Calculated properties

Nb3P2 in P4/mbm was studied in DFT-PBEsol, where its conventional cell volume (Z = 2) equals 150.7 Å³.
NaMgP in P4/nmm was studied in DFT-PBEsol, where its conventional cell volume (Z = 2) equals 126.6 Å³ and its volume per atom equals 21.10 Å³.
LuRhH3 in Pm-3m was studied in DFT-PBE, where its conventional cell volume (5 atoms) equals 47.50 Å³.
Within r2SCAN+rVV10, NbNi2Al in P4/mmm is found to have a conventional cell volume (4 atoms) of 51.00 Å³.
CsO in Immm was studied in DFT-r2SCAN, where its conventional cell volume (8 atoms) equals 210.5 Å³ and its volume per atom equals 26.31 Å³.
Within AM05, fcc PtH is found to have a conventional cell volume of 70.92 Å³ and a number of formula units Z of 4.
Within DFT-r2SCAN, KYbO2 in R-3m is found to have a conventional cell volume (hexagonal axes, 12 atoms) of 184.4 Å³.
Within HISS, V6In2N in Fm-3m is found to have a conventional cell volume of 479.7 Å³ and a number of formula units Z of 4.
Zr6C2N in C2/m was studied in DFT-r2SCAN, where its conventional cell volume (Z = 2) equals 305.1 Å³.
AlIn3Cu2 in Fmm2 was studied in DFT-PBEsol, where its conventional cell volume (24 atoms) equals 433.1 Å³.
CuHg2GaSe4 in I-42m was studied in rSCAN, where its conventional cell volume (Z = 2) equals 409.7 Å³.
Within DFT (LDA), Al2InN3 in P-3m1 is found to have a conventional cell volume (Z = 1) of 57.35 Å³.